Computed values

| compound | symmetry | case | functional | result |
|---|---|---|---|---|
| VSe (vanadium monoselenide) | P6$_{3}$/mmc | fixed NiSe cell | DFT (PBEsol) | density of states within about 0.2 eV of the Fermi level 1.075 states/eV per atom; mean Fermi velocity 2.820 10⁵ m/s; spin polarisation near the Fermi level 2.49 %; largest spin moment on one atom 0.911 μB; Drude plasma energy (mean over directions) 4.589 eV; Drude plasma energy (in the basal plane) 4.068 eV |
| RhYH$_{3}$ | Cmcm | - | DFT (PBEsol) | phonon-limited resistivity at 300 K along the best direction 6.28 μΩ cm; ratio of the highest to the lowest resistivity by direction 61.54; phonon-limited resistivity at 77 K by Ziman's formula 1.17 μΩ cm; rise of the phonon-limited resistivity with temperature at 300 K 0.551 % per K; Drude lifetime of the electrons at 300 K 17.7 fs; plasma energy in PBEsol 3.90 eV |
| Mn$_{2}$CuLi$_{3}$Te$_{4}$ | P$\bar{4}$2m | - | r2SCAN meta-GGA | energy of formation -0.69 eV/atom |
| LiSbO$_{2}$ | C2/c | - | r2SCAN+rVV10 with independent particles and HSE06's gap, at 589 nm | birefringence at 589 nm, if that lies below the direct gap 0.183; refractive index at 589 nm, if that lies below the direct gap 2.10 |
| Fe$_{4}$Li$_{4}$N$_{5}$ | I$\bar{4}$m2 | - | r2SCAN meta-GGA | energy of formation -0.29 eV/atom |
| Cr$_{3}$O$_{5}$ | P$\bar{1}$ | - | r2SCAN+U | density 5.01 g/cm³; energy above competing phases 60 meV/atom; states at Fermi level 0.31 per eV per atom |
| AlAgP$_{2}$S$_{6}$ | C2 | - | HSE06 hybrid DFT | theoretical least direct gap 3.09 eV |
| RaSrTh2O6 | Pmn21 | - | r2SCAN meta-GGA | energy of formation -3.58 eV/atom |